Computed values

Calculations on CaAg5Al7 (Imm2) with r2SCAN meta-GGA yield a formation energy per atom of -0.1 eV/atom.
With r2SCAN meta-GGA, we obtain for Pd2Ag2Zn (I4/mmm) an Im ε_inter at ħω = 3 eV of 7.9 and an Im ε_inter at ħω = 5 eV of 4.6.